DFT results

- orthorhombic Hf3Ti2In3 (space group Immm): HSE06 hybrid DFT unit cell volume 327.5 Å³, number of formula units Z 2
- cubic Sr4SeO3 (space group Pm-3m): WC unit cell volume 166.5 Å³, number of atoms in the cell 8